First-principles data

DFT-r2SCAN run on LaPd3Au2 [P6/mmm] finished: magnetic moment per formula unit = 0.00 μB
PBEsol+SOC run on CuP2CrSe6 [C2] finished: magnetic moment per formula unit = 3.00 μB
DFT-r2SCAN run on RbZn4SbAs2 [R-3m] finished: magnetic moment per formula unit = 0.00 μB
optB86b-vdW+U+SOC run on GdOCl [P4/nmm] (remark: other calculations of this phase find no net moment) finished: magnetic moment per formula unit = 6.95 μB
optB86b-vdW run on Ge8Se7S [Cc] finished: magnetic moment per formula unit = 0.00 μB
PBE+U run on NaV2O4 [Pmmn] finished: magnetic moment per formula unit = 3.00 μB
r2SCAN+rVV10 run on Pb2SnF6 [I4/mmm] finished: magnetic moment per formula unit = 0.00 μB
DFT-PBEsol run on hematite (iron sesquioxide) finished: magnetic moment per formula unit = 0.00 μB
DFT-r2SCAN run on Cr2RuN [R3m] finished: magnetic moment per formula unit = 0.00 μB
DFT-r2SCAN run on Sc7Ge2S6 [Fm-3m] finished: magnetic moment per formula unit = 0.00 μB
DFT-r2SCAN run on Tb6FeBi2 [P-62m] (remark: 4f moments left out; the magnetic order is undecided) finished: magnetic moment per formula unit = 0.00 μB
DFT-r2SCAN run on Ra3NpO6 [C2/m] finished: magnetic moment per formula unit = 0.00 μB
r2SCAN+rVV10 run on Ca4N2S [Cmcm] finished: magnetic moment per formula unit = 0.00 μB
DFT-r2SCAN run on YCoSn [Pnma] finished: magnetic moment per formula unit = 0.00 μB
MS-B86bl run on distrontium iridium tetroxide [I4/mmm] finished: magnetic moment per formula unit = 0.67 μB
DFT-r2SCAN run on Pt2FeAl [I4/mmm] finished: magnetic moment per formula unit = 3.41 μB
DFT-HSE06 run on K3FeAs2O6 [P-3m1] (remark: the magnetic order is undecided) finished: magnetic moment per formula unit = 0.00 μB
r2SCAN+U+rVV10 run on monoclinic CuMnO2 finished: magnetic moment per formula unit = 0.00 μB
DFT-r2SCAN run on ScTaGe [P4/nmm] finished: magnetic moment per formula unit = 0.57 μB
r2SCAN+rVV10 run on mäkinenite (nickel monoselenide) (remark: the magnetic order is undecided) finished: magnetic moment per formula unit = 0.00 μB
DFT-HSE06 run on CaScTaNbO3N3 [R3] finished: magnetic moment per formula unit = 0.00 μB
DFT-r2SCAN run on AgTiNbO5 [C2/m] finished: magnetic moment per formula unit = 0.00 μB
DFT-r2SCAN run on TlAuS [Cmcm] finished: magnetic moment per formula unit = 0.00 μB
r2SCAN+U run on NaCa2PuO6 [P2_1/c] finished: magnetic moment per formula unit = 1.0 μB
r2SCAN+U run on CuAuCrO5 [Cmme] finished: magnetic moment per formula unit = 0.00 μB
DFT-r2SCAN run on Cu2VTe3 [C2/m] finished: magnetic moment per formula unit = 1.5 μB
DFT-r2SCAN run on Cs3P7 [P4_1] finished: magnetic moment per formula unit = 0.00 μB
DFT-r2SCAN run on Mg3Pd4Bi [Im-3m] finished: magnetic moment per formula unit = 0.00 μB
r2SCAN+rVV10 run on B2P3 [Cmc21] finished: magnetic moment per formula unit = 0.00 μB
r2SCAN+U run on Zr11VO24 [P1] (remark: the magnetic order is undecided) finished: magnetic moment per formula unit = 1.00 μB
r2SCAN+rVV10 run on RuNb2O7 [P2_1] finished: magnetic moment per formula unit = 0.00 μB
DFT-HSE06 run on NbFeCoSi [F-43m] (remark: another spin order may be lower) finished: magnetic moment per formula unit = 2.0 μB